## tetragonal ordered In0.8Ga0.2P (space group I-4m2, tetragonal)
r2SCAN+D3(BJ) results
cell volume V: 485.4 Å³
number of atoms in the cell: 20
volume per atom: 24.27 Å³

## LaFe5Ga7 (space group Imm2)
r²SCAN results
conventional cell volume: 396.2 Å³
number of formula units Z: 2

## monoclinic In3Al3SeSTe4 (space group Cm, monoclinic)
r2SCAN+D3(BJ) results
cell volume (Z = 2): 761.5 Å³
volume per atom: 31.73 Å³

## tetragonal Li2CN2 (space group I4/mmm, tetragonal)
r2SCAN+D4 results
unit cell volume: 115.6 Å³
number of formula units Z: 2
volume per atom: 11.56 Å³

## rhombohedral CdGa4P4Se (space group R3m, rhombohedral)
r2SCAN+D3(BJ) results
unit-cell volume (hexagonal axes): 640.6 Å³
number of atoms in the cell: 30
volume per atom: 21.35 Å³

## Pb2CdS3 (space group Immm)
PBEsol results
remark: doubtful: it relaxed to a cell whose proportions differ from the given one's by over 8%
cell volume: 284.3 Å³
number of atoms in the cell: 12

## orthorhombic Hf6W3Pd2Au (space group Cmmm, orthorhombic)
HSE06 results
cell volume: 444.2 Å³
number of formula units Z: 2
volume per atom: 18.51 Å³

## rhombohedral CdB2HfO6 (space group R-3, rhombohedral)
MACE-MPA-0 (machine-learned potential) results
unit cell volume (hexagonal axes): 336.5 Å³
number of formula units Z: 3

## hexagonal SnZnTe2 (space group P63mc, hexagonal)
PET-OMAD-S+D3(BJ) (machine-learned potential) results
unit-cell volume (8 atoms): 240.7 Å³

## orthorhombic Cd4SSe2Te (space group Amm2, orthorhombic)
Stillinger-Weber (force field) results
conventional cell volume (16 atoms): 454.6 Å³
volume per atom: 28.41 Å³

## GeSbTe3 (space group R-3)
HSE06 results
volume of the unit cell (hexagonal axes, 30 atoms): 1050 Å³
volume per atom: 35.00 Å³

## cubic Laves phase ScIr2
PBE results
unit cell volume: 405.6 Å³
number of atoms in the cell: 24